DFT results

According to r²SCAN+rVV10, C₁₃H₁₃N₃O₂ (space group P2₁, #4) has a mean Bader basin volume (C) of 9.8 Å³, a mean Bader basin volume (H) of 6.2 Å³, a mean Bader basin volume (O) of 16.6 Å³ and a mean Bader basin volume (N) of 12.1 Å³.